Computed values

AgCuMg2 (space group P4/mmm) was studied in r2SCAN, where its volume of the conventional unit cell equals 66.68 Å³ and its number of atoms in the cell equals 4.
TaZr2Ge6 (space group C222) was studied in PBEsol, where its volume of the conventional unit cell equals 304.9 Å³, its number of formula units Z equals 2 and its volume per atom equals 16.94 Å³.
Au3Nb (space group P4/mmm) was studied in LDA, where its volume of the conventional unit cell (Z = 1) equals 67.01 Å³.
Within r2SCAN+rVV10, niobium ditelluride (space group R3m) is found to have a volume of the conventional unit cell (hexagonal axes, 9 atoms) of 248.4 Å³.
P2S2Se (space group R-3m) was studied in HSE06+D3(BJ), where its volume of the conventional unit cell (hexagonal axes) equals 266.0 Å³ and its number of atoms in the cell equals 15.
Within r2SCAN+rVV10, Ba4ZrTi3(BO3)8 (space group R-3c) is found to have a volume of the conventional unit cell (hexagonal axes, 240 atoms) of 2914 Å³.
Within LDA, In4ZnCdO8 (space group R3m) is found to have a volume of the conventional unit cell (hexagonal axes) of 546.6 Å³ and a number of formula units Z of 3.
LiSbF6 (space group Fm-3m) was studied in WC, where its volume of the conventional unit cell (Z = 4) equals 495.8 Å³.
Within HSE06, Ga2Hg5Se8 (space group P-4) is found to have a volume of the conventional unit cell of 418.9 Å³, a number of atoms in the cell of 15 and a volume per atom of 27.93 Å³.
Within TM, CaNbB4 (space group P6/mmm) is found to have a volume of the conventional unit cell of 61.83 Å³ and a number of formula units Z of 1.
Within r2SCAN+rVV10, TmSrCsBr6 (space group P312) is found to have a volume of the conventional unit cell (9 atoms) of 371.6 Å³.
TaFrTeO6 (space group Imma) was studied in r2SCANh, where its volume of the conventional unit cell (36 atoms) equals 549.0 Å³.